Calculated properties

Task: estimate the DFT (r2SCAN) result for CsRb2Au3Br6 (C2/m).
Answer: density 3.646 g/cm³, mean distance to the nearest neighbour 2.684 Å, lattice constant a 9.829 Å, lattice constant b 17.03 Å, lattice constant c 8.164 Å and β of the conventional cell 113.6 °

Task: estimate the DFT (r2SCAN) result for TaVS4 (Pnc2).
Answer: density 5.453 g/cm³ and mean distance to the nearest neighbour 2.305 Å

Task: estimate the r2SCAN+rVV10 result for CuNbF6 (R-3).
Answer: density 4.33 g/cm³, energy above competing phases 30 meV/atom and cohesive energy 4.87 eV/atom

Q: What does DFT (r2SCAN) give for Ta2NbC2 (C2/c)?
A: The density is 12.27 g/cm³, the energy above competing phases is 52 meV/atom, the cohesive energy is 8.17 eV/atom and the states at Fermi level is 0.33 per eV per atom.